First-principles data

Q: What does r²SCAN give for the strontium calcium tin nitride Sr3Ca4Sn3N2 in Cmmm?
A: The mean interband ε2 from 800 to 2500 nm is 7.8.

Task: estimate the r²SCAN result for MgNb3Ru4 in I4/mmm.
Answer: mean interband ε2 from 800 to 2500 nm 36